Computed values

ZnIn2Te4 (space group P-42m) was studied in r²SCAN+rVV10 shifted to the HSE06 gap, where its ordinary refractive index at 589 nm equals 3.39 and its refractive index along the c axis at 589 nm equals 3.58. Ni5SnGe (space group P4/mmm) was studied in r2SCAN meta-GGA, where its interband contribution to ε$_2$ at 0.5 eV equals 42, its interband contribution to ε$_2$ at 0.75 eV equals 101, its interband contribution to ε$_2$ at 1 eV equals 66, its interband contribution to ε$_2$ at 1.25 eV equals 47, its interband contribution to ε$_2$ at 1.5 eV equals 32 and its interband contribution to ε$_2$ at 2 eV equals 17. BaIr$_2$Zn$_3$ (space group #63) was studied in r2SCAN meta-GGA, where its unscreened Drude plasma energy equals 2.80 eV, its minimum unscreened ħω_p over polarizations equals 1.77 eV, its position of the lowest plasmon resonance equals 11.19 eV, its localised surface plasmon Q factor (−ε$_1$/ε$_2$) for 633 nm light equals 0.25, its total solar absorptance of an opaque surface equals 42 % and its visible transmittance T$_{vis}$ at a film thickness of 10 nm equals 34 %. Within vdW-DF3-opt1, LaRhH$_6$ (space group #166) (remark: without LO-TO splitting) is found to have a highest-frequency Γ mode without LO–TO splitting of 1948 1/cm. N at the Te position in CsHoCdTe$_3$ (space group #63) (Wyckoff site 8f, x = 0, y = 0.38, z = 0.54, optimal growth conditions for forming this defect) was studied in r²SCAN+rVV10 with HSE06 band edges, where its defect formation energy at mid-gap equals 1.80 eV. Ti$_2$PdZn (space group #139) was studied in DFT (PBEsol), where its ΔH$_f$ equals -0.37 eV per atom. FeVSe4 (space group P21/m) was studied in r²SCAN+rVV10, where its largest local spin moment inside an integration sphere equals 2.71 μB. C$_{12}$H$_{14}$MnN$_4$O$_{14}$ (space group #2) (pressurized to 1.5 GPa) was studied in r²SCAN+rVV10 (remark: without LO-TO splitting), where its highest-frequency Γ mode without LO–TO splitting equals 3676 1/cm.